Compound; Space group; Functional; Result
triclinic Ag₄AuO₃₂Ru₃S₈; P1̄, #2; HSE06; unit cell volume (48 atoms) 663.8 Å³
monoclinic CoPdSi₂; P2₁, #4; PET-OMat-S (machine-learned potential); "unit cell volume 100.7 Å³; number of atoms in the cell 8"